Simulation summary

Q: What does r2SCAN+rVV10 give for zircon-type ZrSiO4(110) on a cubic RuAl(100) substrate (remark: an idealized interface; this method failed its lab check)?
A: The relaxed-ion interfacial 1/C is 0.4 m²/F and the EOT increase with ions allowed to relax is 0.2 Å.

Q: What does r2SCAN+rVV10 give for epitaxial SrZr0.75Ti0.25O3 on a Ge(001) substrate, with 4 added O atoms (remark: it rests on a soft mode; an idealized interface; not checked against measurements)?
A: The relaxed-ion interfacial 1/C is 8.7 m²/F and the EOT increase with ions allowed to relax is 3.0 Å.

Task: estimate the r2SCAN+rVV10 result for monoclinic ScAl3N4(010) on a tetragonal TiAl(101) substrate (remark: an idealized interface; this method failed its lab check).
Answer: relaxed-ion interfacial 1/C -0.6 m²/F and EOT increase with ions allowed to relax -0.2 Å

Q: What does r2SCAN+rVV10 give for hexagonal BeO(11-20) on a cubic Fe(100) substrate (remark: an idealized interface; this method failed its lab check)?
A: The relaxed-ion interfacial 1/C is -0.8 m²/F and the EOT increase with ions allowed to relax is -0.3 Å.